First-principles data

Compound; Symmetry; System; Method; Result
AlIn2Ag4; Cm, no. 8; -; r2SCAN; "reflectance at a wavelength of 450 nm 79 %; reflectance at a wavelength of 550 nm 77 %; reflectance at a wavelength of 633 nm 77 %; reflectance at a wavelength of 650 nm 77 %"
PdLa2S3; C2/c, no. 15; negative charge carriers (e⁻); r2SCAN + SOC; "max. power factor/τ (Seebeck magnitude ≥ 100 μV/K, T = 300 K) 2.8 ×10¹⁰ W/(m K² s); max. power factor/τ (Seebeck magnitude ≥ 100 μV/K, T = 600 K) 7.5 ×10¹⁰ W/(m K² s); max. power factor/τ (Seebeck magnitude ≥ 100 μV/K, T = 900 K) 14 ×10¹⁰ W/(m K² s)"